Crystal & Space group & Functional & Result \\
\hline
Cs$_{4}$Tc$_{6}$Se$_{13}$ & C2/c, #15 & r2SCAN+rVV10 & energy above the convex hull 0.0 meV/atom; cohesive energy per atom 4.27 eV atom⁻¹; volumetric mass density 5.59 g/cc \\
Ni$_{7}$Si$_{2}$P$_{5}$ & Pbcn, #60 & DFT-r2SCAN & Ni-3d N(E$_{F}$) per eV per Ni atom 0.32; Si-3p N(E$_{F}$) per eV per Si atom 0.25; P-3p N(E$_{F}$) per eV per P atom 0.26 \\